Computed values

CuFr5O2Se (space group P4/mmm) / r²SCAN+D3(BJ)-ATM / theoretical lowest direct band-gap energy E_dir 0.592 eV
GaK4I5 (space group I4) / RS-DDH+SOC / theoretical lowest direct band-gap energy E_dir 4.866 eV